Ge3Te4 (space group R-3m, #166) (temperature: 300) was studied in Boltzmann equation in r2SCAN+rVV10, where its average frequency-normalised phonon broadening at 300 K from r2SCAN including dispersion interactions equals 2.9 % and its off-diagonal fraction κ_OD/κ_L at 300 K (BTE, r2SCAN) equals 10.15 %.